Computed values

epsilon-Hf3N2 by SevenNet-l3i5 (machine-learned potential) => volume of the unit cell (hexagonal axes, 15 atoms) 209.8 Å³, volume per atom 13.99 Å³
TiTe3 (Cmcm) by rVV10 => volume of the unit cell 457.8 Å³, number of formula units Z 4, volume per atom 28.61 Å³
Ga3N2As (P3m1) by MACE-MPA-0 (machine-learned potential) => volume of the unit cell 179.9 Å³, number of formula units Z 2
In2AlN3 (P-3m1) by PET-MAD-S 1.6 (machine-learned potential) => volume of the unit cell (Z = 1) 66.73 Å³
C13H8F2O (C2/c) by r2SCAN+rVV10 => volume of the unit cell 952.3 Å³, number of formula units Z 4, volume per atom 9.920 Å³
BaFe(PO4)F2 (P2_1/c) by r2SCAN+U => volume of the unit cell 470.9 Å³, number of atoms in the cell 36, volume per atom 13.08 Å³
Cd2MgZn3Te6 (P1) by DFT (r2SCAN) => volume of the unit cell (Z = 1) 378.3 Å³
Ta2V2CN3 (P3m1) by MACE-MPA-0 (machine-learned potential) => volume of the unit cell 79.91 Å³, number of formula units Z 1
SrPbAc2Ni2Ru2O12 (P-1) by DFT (r2SCAN) => volume of the unit cell 497.6 Å³, number of atoms in the cell 40
MnFe3N4 (P-43m) by DFT-PBEsol => volume of the unit cell 74.48 Å³, number of formula units Z 1
CuZr (Pm-3m) by DFT (r2SCAN) => volume of the unit cell (Z = 1) 34.49 Å³
NiSn(PO4)2 (P2_1/m) by r2SCAN+U => volume of the unit cell 278.4 Å³, number of formula units Z 2